ordered Cd0.5Hg0.25Zn0.25Se (Pm, monoclinic) by Stillinger-Weber (force field) => cell volume 211.9 Å³, number of atoms in the cell 8
Ba2BiSbO6 (Fm-3m) by HSE06 => cell volume 627.6 Å³, number of formula units Z 4, volume per atom 15.69 Å³
BiMg5 (Cmmm, orthorhombic) by r2SCAN => cell volume (Z = 2) 283.4 Å³
γ′-AlCu3 by r2SCAN => cell volume (8 atoms) 96.47 Å³
CsLu2F7 (Cmmm) by PBE => cell volume (Z = 2) 351.2 Å³
NbNi2Zn2 (Cmmm, orthorhombic) by r2SCAN => cell volume 135.8 Å³, number of formula units Z 2, volume per atom 13.58 Å³
COsY (P42/mmc, tetragonal) by PBE => cell volume 99.54 Å³, number of formula units Z 2
Ta2W2Cu (I4/mmm) by r2SCAN => cell volume (10 atoms) 159.3 Å³, volume per atom 15.93 Å³
F12Sb2Sr (P-1, triclinic) by r²SCAN+rVV10 => cell volume (Z = 1) 196.2 Å³
CaPdCuGe2 (I-4m2) by PBEsol => cell volume 177.4 Å³, number of atoms in the cell 10, volume per atom 17.74 Å³
ordered GaAs0.25Sb0.75 (I-42m, tetragonal) by PBEsol => cell volume 432.3 Å³, number of atoms in the cell 16
Nb2Ni9Ti (Pmmn, orthorhombic) by r2SCAN => cell volume 284.4 Å³, number of formula units Z 2, volume per atom 11.85 Å³
AlPtZr (P-62m, hexagonal) by OFR2 (remark: doubtful: it relaxed to a cell whose proportions differ from the given one's by over 8%) => cell volume (Z = 3) 157.3 Å³
ordered InTe0.375Se0.375S0.25 (P3m1, trigonal) by optB88-vdW => cell volume (16 atoms) 526.0 Å³
GePb4Se5 (I4, tetragonal) by r2SCAN => cell volume 568.9 Å³, number of formula units Z 2, volume per atom 28.45 Å³
AlGaSe3 (C2/m, monoclinic) by PBEsol => cell volume (20 atoms) 442.9 Å³, volume per atom 22.14 Å³